DFT results

Electron carriers in As1 O1 Se2 Y1 (P4/nmm, no. 129) was studied in r²SCAN + spin-orbit coupling (remark: The undoped crystal's own electrons and holes change the coefficient by 10 μV/K or more up to 10¹⁹ per cm³ at 300 K, up to 10²⁰ at 600 K and up to 10²⁰ at 900 K, and the second set's often at heavier doping and lower temperature too. Those values hang on the gap, and on giving electrons and holes the same relaxation time. r2SCAN usually makes a gap too narrow), where its peak relaxation-time-normalized power factor at 600 K equals 280 ×10¹⁰ W/(m K² s) and its peak relaxation-time-normalized power factor at 900 K equals 390 ×10¹⁰ W/(m K² s).
A native O interstitial in Bi3 O6 Sc1 (R-3, no. 148) (growth conditions giving the lowest defect formation energy) was studied in r²SCAN with HSE06 band edges (remark: further charges may be stable), where its formation energy at the VBM for charge state 0 equals 1.78 eV and its formation energy at the VBM for charge state -2 equals 3.95 eV.
Within r2SCAN meta-GGA, Be1 Mg1 Se2 (I-42d, no. 122) is found to have a powder SHG coefficient of 3.15 pm/V, a largest second-harmonic generation d coefficient for all-parallel polarisations of 4.30 pm/V and a Miller's rule coefficient Δ of 0.051 pm/V.
Within r2SCAN meta-GGA, Al12 Ca3 Rh4 (P63/mmc, no. 194) is found to have a N(E_F) of 0.27 per eV per atom.
Within r²SCAN+rVV10, CaAgBi (P63mc) is found to have a 1D u_rms(Ca) at 0 K of 0.056 Å, a 1D u_rms(Ag) at 0 K of 0.047 Å and a 1D u_rms(Bi) at 0 K of 0.035 Å.
B6 Hf1 Lu1 V1 (Pbam, no. 55) was studied in HSE06 hybrid DFT, where its average volume per atom equals 10 A^3/atom.
Within r2SCAN meta-GGA, Ga3 Mg4 Pt1 (Pmm2, no. 25) is found to have a Pt 5d partial density of states at the Fermi level per eV per Pt atom of 0.20, a Ga 4s partial density of states at the Fermi level per eV per Ga atom of 0.058 and a Ga 4p partial density of states at the Fermi level per eV per Ga atom of 0.47.
Within r²SCAN+U, Cl6 K2 Tl1 U1 (C2/m, no. 12) is found to have a conduction-band effective mass at 4° from the c axis of 1.1 m0, an electron effective mass along the b axis of 1.1 m0 and an effective electron mass at 4° to the a* axis of 6.2 m0.